| compound | space group | functional | remark | electronic thermal conductivity by Wiedemann Franz at 300 K [W/(m K)] | bulk over shear modulus | longitudinal sound speed [km/s] | transverse sound speed [km/s] | mean sound speed [km/s] | Debye temperature [K] | minimum lattice thermal conductivity [W/(m K)] |
|---|---|---|---|---|---|---|---|---|---|---|
| YAgAl | P-62m | DFT-r2SCAN | metallic, and in good metals electrons carry most of the heat | 22 | 2.19 | 4.80 | 2.56 | 2.86 | 307 | 0.72 |